ZrSnS3 in Pnma was studied in revPBE+D3, where its heat of formation equals -1.19 eV per atom.
orthorhombic SrYAl₆ in Pmm2 was studied in DFT (r2SCAN), where its heat of formation equals -0.28 eV per atom.